Computed values

Rb$_{2}$HfCl$_{2}$I$_{4}$ (C2/m) by r2SCAN meta-GGA => unit cell volume 695.1 Å³, number of atoms in the cell 18, volume per atom 38.61 Å³
Rb$_{2}$Cu$_{2}$ScS$_{4}$ (C2/m) by r2SCAN meta-GGA => unit cell volume 395.5 Å³, number of formula units Z 2